Computed values

1. BaDy2NiO5 (space group Immm): r²SCAN mean-field ordering temperature excluding 4f moments 273 K, Curie-Weiss temperature ΘCW (4f moments not included) -258 K
2. HoMn4Al8 (space group I4/mmm): r²SCAN (remark: With all its spins parallel, the crystal lies 25 meV per spin above this order in r2SCAN, which is far less than in the model. So its spins don't follow the model, and none of these values can be relied on) mean-field ordering temperature excluding 4f moments 1050 K, Curie-Weiss temperature ΘCW (4f moments not included) -868 K, magnon energy bandwidth 332 meV, maximum spin wave speed c_max 110 km s⁻¹